Calculated properties

1. Cs₄Si₂AsP₃ in No. 8: hybrid DFT (HSE06) cell volume V 686.6 Å³, number of formula units Z 2
2. TiWSi in No. 70: DFT (r2SCAN) cell volume V (Z = 16) 707.5 Å³
3. Nb₂CN in No. 166: DFT (PBEsol) cell volume V (hexagonal axes) 132.5 Å³, number of formula units Z 3
4. ordered ScGa₀.₅Al₀.₅Se₃ in No. 146: DFT-LDA cell volume V (hexagonal axes) 662.2 Å³, number of atoms in the cell 30
5. GeSiO4 in I-4: DFT (PBEsol) cell volume V (12 atoms) 184.5 Å³
6. YPd₅Ge in No. 123: DFT (PBEsol) cell volume V 114.7 Å³, number of formula units Z 1, volume per atom 16.39 Å³
7. KCaBi in No. 194: r2SCAN+rVV10 cell volume V 198.5 Å³, number of formula units Z 2
8. α-TiCl₃: rev-vdW-DF2 cell volume V (hexagonal axes) 534.9 Å³, number of atoms in the cell 24
9. Be₂CdZn₂Se₅ in No. 119: DFT (r2SCAN) cell volume V (20 atoms) 430.3 Å³
10. Mn3SiO4F2 in Pnma: r2SCAN+U cell volume V (Z = 4) 483.2 Å³
11. MgScSbO₅ in No. 14: DFT (r2SCAN) cell volume V 347.5 Å³, number of atoms in the cell 32
12. NaSc4F12 in I4/mmm: DFT (r2SCAN) cell volume V 509.0 Å³, number of atoms in the cell 34
13. VO in No. 63: r2SCAN+U cell volume V (Z = 12) 240.5 Å³
14. Sc₃Ru₄Sn in No. 229: SCAN cell volume V (Z = 2) 257.1 Å³
15. Zn₂SbPO₆ in No. 63: PET-OMat-S (machine-learned potential) cell volume V 510.1 Å³, number of atoms in the cell 40
16. Pb₂Hg₅SeTe₆ in No. 160: MACE-MPA-0 (machine-learned potential) cell volume V (hexagonal axes) 1274 Å³, number of atoms in the cell 42